Sr2CaB2Se6 [C2/m, monoclinic], fixed Ba2CaB2Se6 cell; HSE06 hybrid DFT; theoretical smallest direct gap: 2.493 eV; hole effective mass (harmonic mean over directions): 0.612 mₑ
ZrOSe [P4/nmm, tetragonal], fixed ZrOS cell; HISS+SOC; theoretical smallest direct gap: 1.107 eV